Computed values

When ScZn2 in P-62m, #189 is calculated with r2SCAN meta-GGA, the D(EF) is 0.40 per eV per atom.
We ran r2SCAN meta-GGA on ScCu6Ga4 in P-6m2 and found that its D(EF) is 0.32 per eV per atom.
When GeMg2P2Rh5 in P4/mbm, #127 is calculated with r2SCAN meta-GGA, the D(EF) is 0.33 per eV per atom.
When As2PSr in C2/m, #12 is calculated with r2SCAN meta-GGA, the D(EF) is 0.014 per eV per atom.
We ran r2SCAN meta-GGA on Ni2SbSnTi2 in I-42d, #122 and found that its D(EF) is 0.59 per eV per atom.
We ran r2SCAN meta-GGA on MgPtSr in P4/nmm, #129 and found that its D(EF) is 0.31 per eV per atom.
We ran r2SCAN meta-GGA on InSn3 in I4/mmm, #139 and found that its D(EF) is 0.42 per eV per atom.
We ran r2SCAN meta-GGA on CSc4Se in C2/c, #15 and found that its D(EF) is 0.75 per eV per atom.
We ran r2SCAN meta-GGA on Tm2Ni3B6 in Cmmm and found that its D(EF) is 0.33 per eV per atom.
We ran r2SCAN meta-GGA on GaSiZr2 in P2_1/m, #11 and found that its D(EF) is 0.40 per eV per atom.
We ran r2SCAN meta-GGA on Ga2InLa2 in Cmmm, #65 and found that its D(EF) is 0.52 per eV per atom.
We ran r2SCAN meta-GGA on Mg14SnBi in Amm2 and found that its D(EF) is 0.37 per eV per atom.
We ran r2SCAN+rVV10 on AuBaRhSb2 in P4/nmm, #129 and found that its D(EF) is 0.41 per eV per atom.
We ran r2SCAN meta-GGA on Ir2Si2Zr in P4/nmm, #129 and found that its D(EF) is 0.55 per eV per atom.
When AlCr2MnSe6 in R3, #146 is calculated with r2SCAN meta-GGA, the D(EF) is 0.33 per eV per atom.
When Co8InSc3 in P3m1, #156 is calculated with r2SCAN meta-GGA, the D(EF) is 0.91 per eV per atom.
When Mg4PdIn in I4/mcm is calculated with r2SCAN meta-GGA, the D(EF) is 0.32 per eV per atom.
We ran r2SCAN meta-GGA on FeGaRhTi in F-43m, #216 and found that its D(EF) is 0.049 per eV per atom.
When NiRh4Zn in C2/m, #12 is calculated with r2SCAN meta-GGA, the D(EF) is 1.29 per eV per atom.
We ran r2SCAN meta-GGA on Ni7Pt in Fm-3m, #225 and found that its D(EF) is 1.11 per eV per atom.
When NbRh6Sc in P-6m2, #187 is calculated with r2SCAN meta-GGA, the D(EF) is 0.65 per eV per atom.
We ran r2SCAN meta-GGA on CuGa3Si2Y3 in P-62m, #189 and found that its D(EF) is 0.35 per eV per atom.
When Al12Si in Im-3, #204 is calculated with r2SCAN meta-GGA, the D(EF) is 0.41 per eV per atom.
We ran r2SCAN meta-GGA on Zr6FeCo5 in Cmmm and found that its D(EF) is 0.53 per eV per atom.
When La2In2Ge in Cmcm is calculated with r2SCAN meta-GGA, the D(EF) is 0.45 per eV per atom.
We ran r2SCAN meta-GGA on PdSbZr in Pnma, #62 and found that its D(EF) is 0.41 per eV per atom.
When IrRuTi2 in P4/mmm, #123 is calculated with r2SCAN meta-GGA, the D(EF) is 0.72 per eV per atom.
We ran r2SCAN meta-GGA on FePt6Ti in P4/mmm, #123 and found that its D(EF) is 0.48 per eV per atom.
We ran r2SCAN meta-GGA on SrMgGa2Si in Imm2 and found that its D(EF) is 0.26 per eV per atom.
When CrCuTi2 in P4/mmm, #123 is calculated with r2SCAN meta-GGA, the D(EF) is 0.90 per eV per atom.
When AlCoTa4 in P4/mcc, #124 is calculated with r2SCAN meta-GGA, the D(EF) is 0.89 per eV per atom.
When Ir2La8Pt3 in C2/m, #12 is calculated with r2SCAN meta-GGA, the D(EF) is 0.78 per eV per atom.